AgTaO3 (R-3c) / Meep, on r²SCAN+rVV10 with the gap of HSE06 / wire-grid extinction ratio at 193 nm 38.8 dB / wire-grid transmittance at 193 nm 25 %
Ba3Sr2Ge2N6 (C2/m) / Meep, on r²SCAN with the gap of HSE06 / wire-grid extinction ratio at 193 nm 53.9 dB / wire-grid transmittance at 193 nm 28 %